Simulation summary

crystal & space group & case & functional & result \\
\hline
CsSrAs & P4/nmm, no. 129 & element: Sr & PET-OMAD, harmonic (on a structure that the potential relaxed and DFT didn't) & lowest optical phonon at Γ (negative if imaginary) by a learned potential 29 cm⁻¹; highest phonon at Γ without the LO shift by a learned potential 154 cm⁻¹; lowest phonon among the waves that double the cell (negative if imaginary) by a learned potential 16 cm⁻¹; most imaginary phonon (negative, or 0 if there is none) by a learned potential 0 cm⁻¹; top of the phonon spectrum by a learned potential 176 cm⁻¹; mean phonon frequency by a learned potential 88 cm⁻¹ \\
ZrReH$_8$ & I$\bar{4}$, no. 82 & element: H & a learned potential, harmonic, on a structure that the potential relaxed and DFT didn't & lowest optical phonon at Γ (negative if imaginary) by a learned potential -161 cm⁻¹; highest phonon at Γ without the LO shift by a learned potential 1903 cm⁻¹; lowest phonon among the waves that double the cell (negative if imaginary) by a learned potential -238 cm⁻¹; most imaginary phonon (negative, or 0 if there is none) by a learned potential -238 cm⁻¹; top of the phonon spectrum by a learned potential 1904 cm⁻¹ \\
CsVO2F2 & Amm2 & - & PET-MAD, harmonic (on a structure that the potential relaxed and DFT didn't) & lowest optical phonon at Γ (negative if imaginary) by a learned potential 80 cm⁻¹; highest phonon at Γ without the LO shift by a learned potential 901 cm⁻¹; lowest phonon among the waves that double the cell (negative if imaginary) by a learned potential 18 cm⁻¹; most imaginary phonon (negative, or 0 if there is none) by a learned potential 0 cm⁻¹; top of the phonon spectrum by a learned potential 1010 cm⁻¹; mean phonon frequency by a learned potential 322 cm⁻¹ \\
PrAg2Zn & Fm-3m & - & a learned potential, harmonic, on a structure that the potential relaxed and DFT didn't & lowest optical phonon at Γ (negative if imaginary) by a learned potential 72 cm⁻¹; highest phonon at Γ without the LO shift by a learned potential 150 cm⁻¹; lowest phonon among the waves that double the cell (negative if imaginary) by a learned potential -45 cm⁻¹; most imaginary phonon (negative, or 0 if there is none) by a learned potential -45 cm⁻¹; top of the phonon spectrum by a learned potential 151 cm⁻¹ \\